Computed values

GGA-PBEsol predicts that BaWO₄ (#141) has a unit-cell volume of 454.8 Å³ and a number of formula units Z of 4.

r²SCAN predicts that Li₂CuBr₂Cl (#36) has a volume of the unit cell (Z = 4) of 545.8 Å³ and a volume per atom of 22.74 Å³.